[r²SCAN+rVV10] Ca₂MgZnBi₄ [I-4m2, no. 119]: plasma energy = 4.07 eV, vF,rms = 9.37 ×10⁵ m/s, bulk resistivity × electron mean free path = 37.4 ×10⁻¹⁶ Ω m², smallest principal plasma frequency = 0.77 eV, plasma frequency along the direction where it is highest = 4.95 eV, electrical resistivity times electron mean free path (ρ·λ) for transport along the best axis = 26.7 ×10⁻¹⁶ Ω m²
[r2SCAN meta-GGA] Hf₄Ni₇Ge₆ [Im-3m, no. 229]: plasma energy = 2.42 eV, vF,rms = 2.13 ×10⁵ m/s, bulk resistivity × electron mean free path = 20.0 ×10⁻¹⁶ Ω m², degree of transport spin polarisation = 31 %
[r2SCAN meta-GGA] Ti5P3O [P63/mcm]: plasma energy = 2.71 eV, vF,rms = 3.08 ×10⁵ m/s, bulk resistivity × electron mean free path = 22.1 ×10⁻¹⁶ Ω m², smallest principal plasma frequency = 2.33 eV, plasma frequency along the direction where it is highest = 3.35 eV, electrical resistivity times electron mean free path (ρ·λ) for transport along the best axis = 14.9 ×10⁻¹⁶ Ω m²
[r2SCAN meta-GGA] Ca₂Pt₇CuP₃ [I-4m2, no. 119]: plasma energy = 2.93 eV, vF,rms = 4.34 ×10⁵ m/s, bulk resistivity × electron mean free path = 26.4 ×10⁻¹⁶ Ω m², smallest principal plasma frequency = 1.58 eV, plasma frequency along the direction where it is highest = 3.41 eV, electrical resistivity times electron mean free path (ρ·λ) for transport along the best axis = 19.8 ×10⁻¹⁶ Ω m²